tetragonal Ti5NbZn4 [P4/mmm]
functional: r2SCAN meta-GGA
mean Bader basin volume V_Bader of Ti: 12.3 Å3
mean Bader basin volume V_Bader of Nb: 21.6 Å3
mean Bader basin volume V_Bader of Zn: 19.0 Å3

monoclinic Hf4GeSb7 [Pm]
functional: r2SCAN meta-GGA
mean Bader basin volume V_Bader of Hf: 15.4 Å3
mean Bader basin volume V_Bader of Ge: 21.0 Å3
mean Bader basin volume V_Bader of Sb: 27.8 Å3

Ag3TiTe4 [P-43m]
functional: r2SCAN+rVV10
mean Bader basin volume V_Bader of Ag: 24.1 Å3
mean Bader basin volume V_Bader of Ti: 12.1 Å3
mean Bader basin volume V_Bader of Te: 42.9 Å3

orthorhombic CaThBr6 [Pmma]
functional: r2SCAN+rVV10
mean Bader basin volume V_Bader of Ca: 14.0 Å3
mean Bader basin volume V_Bader of Th: 20.5 Å3
mean Bader basin volume V_Bader of Br: 32.9 Å3

cubic Pt7In [Fm-3m]
functional: r2SCAN meta-GGA
mean Bader basin volume V_Bader of Pt: 16.2 Å3
mean Bader basin volume V_Bader of In: 12.4 Å3

monoclinic Gd(OH)S [P2_1/m]
functional: r2SCAN meta-GGA
mean Bader basin volume V_Bader of Gd: 15.8 Å3
mean Bader basin volume V_Bader of O: 15.0 Å3
mean Bader basin volume V_Bader of H: 2.7 Å3
mean Bader basin volume V_Bader of S: 30.9 Å3

hexagonal Zn2In2S5 [P6_3mc]
functional: r2SCAN+rVV10
mean Bader basin volume V_Bader of Zn: 13.3 Å3
mean Bader basin volume V_Bader of In: 16.8 Å3
mean Bader basin volume V_Bader of S: 27.2 Å3

monoclinic Au3F8 [P2_1/c]
functional: r2SCAN+rVV10
mean Bader basin volume V_Bader of Au: 17.0 Å3
mean Bader basin volume V_Bader of F: 12.9 Å3

cubic Ga7Al [Fm-3m]
functional: r2SCAN meta-GGA
mean Bader basin volume V_Bader of Ga: 17.9 Å3
mean Bader basin volume V_Bader of Al: 14.6 Å3

orthorhombic MgPtO3 [Cmcm]
functional: r2SCAN meta-GGA
mean Bader basin volume V_Bader of Mg: 4.9 Å3
mean Bader basin volume V_Bader of Pt: 12.5 Å3
mean Bader basin volume V_Bader of O: 11.1 Å3

monoclinic LiCu(SO4)(OH) [P2_1/m]
functional: r2SCAN+U
mean Bader basin volume V_Bader of Li: 3.3 Å3
mean Bader basin volume V_Bader of Cu: 9.4 Å3
mean Bader basin volume V_Bader of H: 2.0 Å3
mean Bader basin volume V_Bader of S: 3.5 Å3
mean Bader basin volume V_Bader of O: 15.9 Å3

monoclinic Ca2InRuO6 [C2/m]
functional: r2SCAN meta-GGA
mean Bader basin volume V_Bader of Ca: 12.0 Å3
mean Bader basin volume V_Bader of In: 11.1 Å3
mean Bader basin volume V_Bader of Ru: 9.7 Å3
mean Bader basin volume V_Bader of O: 13.0 Å3

monoclinic MnPdTe3 [Pm]
functional: r2SCAN+rVV10
mean Bader basin volume V_Bader of Mn: 13.6 Å3
mean Bader basin volume V_Bader of Pd: 19.4 Å3
mean Bader basin volume V_Bader of Te: 31.5 Å3

hexagonal CoZn3 [P6_3/mmc]
functional: r2SCAN meta-GGA
mean Bader basin volume V_Bader of Co: 12.9 Å3
mean Bader basin volume V_Bader of Zn: 12.8 Å3

NaLiZnS2 [P3m1]
functional: r2SCAN meta-GGA
mean Bader basin volume V_Bader of Na: 9.2 Å3
mean Bader basin volume V_Bader of Li: 3.3 Å3
mean Bader basin volume V_Bader of Zn: 13.8 Å3
mean Bader basin volume V_Bader of S: 32.4 Å3

tetragonal MnNi5S [P4/mmm]
functional: r2SCAN meta-GGA
mean Bader basin volume V_Bader of Mn: 10.3 Å3
mean Bader basin volume V_Bader of Ni: 11.4 Å3
mean Bader basin volume V_Bader of S: 13.4 Å3